DFT results

crystal, space group, method, remark, result
La2ScTiO6, I4/m, DFT (PBEsol), -, magnetic moment 0.00 μB per formula unit
AgSbTe2, P-421m, r2SCAN+rVV10, -, total magnetic moment 0.00 μB per formula unit
KAg3S2, Fd-3m, r2SCAN meta-GGA, -, magnetic moment 0.00 μB per formula unit
ZrMoSe4, P2/m, rVV10, another spin order may be lower, net magnetic moment 0.62 μB/formula unit
WFeB, P-62m, r2SCAN meta-GGA, -, total spin moment 0.00 μB per formula unit
AlCrVO7, P21, r2SCAN meta-GGA, -, total spin moment 0.00 μB per formula unit
KTiS2, R3m, r2SCAN meta-GGA, -, magnetic moment 1.0 μB per formula unit
niobium dioxide, I41/amd, r2SCAN meta-GGA, -, net moment per formula unit 0.00 μB